DFT results

r2SCAN+rVV10 predicts that Rb2TlAg2Br7 in I4/mmm has a CIELAB lightness L* of 27, an a* value of 33, a b* value of 6 and a colour coordinate C* (CIELAB) of 33.